Computed values

According to HSE06, the Al_La defect in hexagonal La₂O₃ (P3̄m1) has a (+/0) donor level above the valence band of 0.71 eV, a (+/0) donor level below the conduction band of 4.59 eV, a (0/−) acceptor level above the valence band of 4.83 eV and a (0/−) acceptor level below the conduction band of 0.47 eV.
At the HSE06 level, O vacancy in AlTaO4 (C2/m) (site 4i at 0.14 0 0.03) (remark: further charges may be stable) shows a (2+/+) double donor level above the valence band of 4.03 eV, a (2+/+) double donor level below the conduction band of 1.71 eV, a (+/0) donor level above the valence band of 4.20 eV, a (+/0) donor level below the conduction band of 1.54 eV, a (0/−) acceptor level above the valence band of 5.11 eV and a (0/−) acceptor level below the conduction band of 0.63 eV.
At the r2SCAN+rVV10 with HSE06 band edges level, the F_O defect in SrSn₂Cl₆·5H₂O (C2/c) (4e Wyckoff site, (x, y, z) = (0, 0.22, 0.25)) shows a (+/−) transition level above the valence band of 2.18 eV and a (+/−) transition level below the conduction band of 2.65 eV.
According to r²SCAN, interstitial N in amorphous La2Si2O7 (mean over sites) (remark: the same calculation in HSE06 failed its lab check; a learned potential made the glass) has a (+/0) donor level above the valence band of 1.87 eV, a (0/−) acceptor level above the valence band of 2.24 eV, a (−/2−) double acceptor level above the valence band of 2.83 eV, a (2−/3−) triple acceptor level above the valence band of 1.96 eV, a (+/−) transition level above the valence band of 2.06 eV and a (0/2−) transition level above the valence band of 2.54 eV.